tetragonal Mg3Cd2ZnTe6 (P-4m2) was studied in r2SCAN, where its volume per atom equals 33.4 Å^3/atom. monoclinic K2La2US6 (C2/m) was studied in r2SCAN+rVV10, where its volume per atom equals 30.4 Å^3/atom.